Formula	Symmetry	System	Functional	Calculated band gap [eV]	expt.
Ba2N2I	C2/c, #15	-	r²SCAN+rVV10	0.00	-
Zr3O3N2	Cmcm, #63	-	HSE06	4.09	-
CaWO4	Cmc21, #36	-	r2SCAN	2.71	-
YNiO2	P4/mmm, #123	keeping the LaNiO2 lattice	HISS	0.00	-
NbPd2	I4/mmm	(110) surface, 4.7 Å film	PBEsol	0.00	-
AgBSe2	Pna21, #33	-	HSE06	2.74	-
In2CrSbO8	Cmmm, #65	-	HSE06	1.64	-
LaC3O6H3	R3m, #160	keeping the LuC3O6H3 lattice	DD-RSH-CAM	8.01	-
SrNiPdIn5	Imm2, #44	-	r2SCAN	0.00	-
NaLaRuH6	F-43m, #216	[001]–[110] shear strain: +6.75%	LDA	2.12	-
YBi2F11	Ibam, #72	-	HSE06	0.00	-
LiC5H3O2N4·2H2O	P1, #1	-	HSE06	4.29	-
V9O17	P-1	-	r²SCAN+U	0.06	-
Pb2AlNbO6	Fm-3m, #225	-	HSE06	3.61	-
sphalerite-type CdSe	-	-	HSE06	1.51	band gap 1.7 eV (zincblende, 300 K)
YWN2	Pnma, #62	-	HSE06	0.00	-
MgCdSi2As4	Pc, #7	-	r²SCANh	2.00	-
Rb3Ta2AsS11	Cc, #9	structure relaxed with r2SCAN+rVV10	HSE06	2.79	optical gap 2.21 eV (powder, electronic absorption spectroscopy)
EuBO3	R-3c, #167	-	HSE06	2.94	-
Sn3SSe2	C2/c, #15	keeping the Pb3SSe2 lattice	r2SCAN	0.00	-
NaLi3Np2S6	C2/m, #12	-	HSE06	2.10	-
ScGa2N3	Amm2, #38	-	SCAN	1.10	-
NdIrAs	I41md, #109	keeping the NdIrP lattice	HSE06	0.00	-
LiAgAlInS4	I-4, #82	[001]–[100] shear strain: +2.25%	SCAN	2.28	-